r²SCAN+rVV10 gives Ge(SeO3)2 (space group Pa-3) a B0 of 67 GPa.

r²SCAN predicts that TaWB2 (space group Amm2) has a plasma frequency of 6.36 eV, a root-mean-square Fermi velocity of 7.13 ×10⁵ m/s, a ρ0 × λ of 9.30 ×10⁻¹⁶ Ω m², a min. plasma freq. of 5.58 eV, a Drude plasma energy (maximum over directions) of 6.85 eV and a ρλ product along the best axis of 8.21 ×10⁻¹⁶ Ω m².